r2SCAN with HSE06 band edges predicts that F at the O position in GaBi$_{25}$O$_{39}$ (space group P1, triclinic) (site 1a: 0.97 0.59 0.1) has a transition level above valence band (+1/-1) of 3.02 eV and a transition level below conduction band (+1/-1) of 0.41 eV.